DFT results

| Crystal | Space group | Method | Result |
|---|---|---|---|
| In2HfF6 | P-3m1 | r2SCAN+rVV10 | monolayer thickness between outermost atomic centers 5.44 Å; layer strain upon isolation from the bulk 0.5 %; layer-to-layer distance in the crystal 6.37 Å; shortest distance between atoms in adjacent layers 3.43 Å |
| AsS2 | C2 | r2SCAN+rVV10 | monolayer thickness between outermost atomic centers 2.77 Å; layer-to-layer distance in the crystal 4.77 Å; shortest distance between atoms in adjacent layers 3.28 Å |
| Ti2MnTe6 | C2/m, No. 12 | r2SCAN+rVV10 | monolayer thickness between outermost atomic centers 3.49 Å; layer-to-layer distance in the crystal 6.43 Å; shortest distance between atoms in adjacent layers 3.81 Å |
| OsRbOBr4 | C2/m, No. 12 | r2SCAN+rVV10 | monolayer thickness between outermost atomic centers 3.59 Å; layer-to-layer distance in the crystal 6.14 Å; shortest distance between atoms in adjacent layers 3.58 Å |
| InAg3Cl8 | C2/m, No. 12 | r2SCAN+rVV10 | monolayer thickness between outermost atomic centers 2.98 Å; layer-to-layer distance in the crystal 5.67 Å; shortest distance between atoms in adjacent layers 3.49 Å |
| Ta2PdSe4S2 | C2/m | r2SCAN+rVV10 | monolayer thickness between outermost atomic centers 3.52 Å; layer-to-layer distance in the crystal 6.07 Å; shortest distance between atoms in adjacent layers 3.57 Å |
| As2O3 | P21/c | r2SCAN+rVV10 | monolayer thickness between outermost atomic centers 3.93 Å; layer-to-layer distance in the crystal 6.42 Å; shortest distance between atoms in adjacent layers 3.27 Å |
| Mn2Sb3O6Cl | P2/c, No. 13 | r2SCAN+U+rVV10 | monolayer thickness between outermost atomic centers 7.67 Å; layer-to-layer distance in the crystal 9.84 Å; shortest distance between atoms in adjacent layers 3.28 Å |